## Sn3TeS5 [I212121]
HSE06 hybrid DFT results
calculated E_g (direct): 1.82 eV

## H interstitial at the Ti5Si3/Si interface with Ti5Si3(10-11) ∥ Si(001), sheet concentration of 0.56×10¹⁴ atoms/cm²
r2SCAN meta-GGA results
remark: the contact is strongly strained; an idealized interface; this method failed its lab check
interface segregation energy E_seg with respect to bulk Si: -2.39 eV
segregation energy from bulk Ti5Si3: -0.04 eV

## scandium iron telluride Sc6FeTe2 [P-62m]
r2SCAN meta-GGA results
Sc 3d orbital occupancy per atom: 2.0
E_F-referenced center of mass of the occupied Sc 3d partial DOS: -1.49 eV
Fe 3d orbital occupancy per atom: 6.8
E_F-referenced center of mass of the occupied Fe 3d partial DOS: -2.43 eV
Te 5s orbital occupancy per atom: 1.7
E_F-referenced center of mass of the occupied Te 5s partial DOS: -12.90 eV

## Sr2GaTaO6 [I4/m], La on Sr's site
r²SCAN with HSE06 band edges results
remark: further charges may be stable
spectral width of the emission at T = 300 K (h⁺ capture, initial q = 0): 0.66 eV

## intermetallic MgPd2 [C2/m]
r2SCAN meta-GGA results
elastic stiffness constant C46: -9.2 GPa

## Cu4Ag [Pmmn]
r2SCAN meta-GGA results
ρλ figure of merit along the worst transport axis: 8.97 ×10⁻¹⁶ Ω m²

## barium vanadium oxide BaV13O18 [P1]
r²SCAN+U results
elastic stiffness constant C45: -4.7 GPa
elastic stiffness constant C46: -18.6 GPa
elastic stiffness constant C56: -3.5 GPa

## RbTbS2(0001) [R-3m]/CaCN2(01-12) [R-3m]
r²SCAN+rVV10 with HSE06 band edges results
remark: 4f levels left out
valence band offset ΔE_v (positive if lower in CaCN2): 2.73 eV
conduction band offset ΔE_c (positive if lower in CaCN2): 1.01 eV

## yttrium iron zinc carbide Y2FeZnC [P4/mmm]
HSE12s results
lowest Γ-point phonon frequency excluding acoustic modes (imaginary reported as negative): 77.73 cm-1

## cesium copper oxide CsCuO [Cmcm]
r²SCAN+rVV10 results
Pugh's ratio B/G: 3.09
speed of sound (longitudinal): 2.71 km s⁻¹
v_t: 1.29 km s⁻¹
Debye velocity: 1.45 km s⁻¹
Debye temperature θ_D: 147 K
minimum lattice thermal conductivity κ_min: 0.34 W/m-K

## zirconium tungsten silicide Zr2WSi2 [P4/mbm], neutral vacancy on the Zr sublattice (VZr), 30 atoms per supercell, pure elements as reference
HSE06 hybrid DFT results
remark: doubtful: it includes the strain energy of another functional's geometry
formation energy E_f: 5.12 eV

## copper germanide Cu4Ge [P4/nbm]
optB88-vdW results
remark: doubtful
density of states within about 0.2 eV of the Fermi energy: 0.243 states/eV per atom

## intermetallic ErPdSn [P-62m]
r2SCAN meta-GGA results
average QTAIM atomic volume of Er: 16.2 Å3
average QTAIM atomic volume of Pd: 23.4 Å3
average QTAIM atomic volume of Sn: 24.0 Å3

## intermetallic ScHfAu4 [P4/mmm]
r2SCAN meta-GGA results
V_zz at the Sc nucleus: -0.67 ×10²¹ V/m²
η_Q(Sc): 0.00
Sc NQCC (absolute value): 3.58 MHz
maximum scandium nuclear quadrupole resonance (NQR) frequency: 0.766 MHz
V_zz at the Hf nucleus: -8.35 ×10²¹ V/m²
η_Q(Hf): 0.00

## InF4 [C2/m]
r²SCAN+rVV10 results
energy above hull (E_hull): 114 meV atom⁻¹
E_coh per atom: 3.42 eV per atom
density: 4.06 g/cm3

## lutetium tantalum oxide LuTa3O9 [P21/m], electrons
r²SCAN with spin–orbit coupling results
(PF/τ)_max (300 K): 10 ×10¹⁰ W/(m K² s)
(PF/τ)_max (600 K): 19 ×10¹⁰ W/(m K² s)
(PF/τ)_max (900 K): 24 ×10¹⁰ W/(m K² s)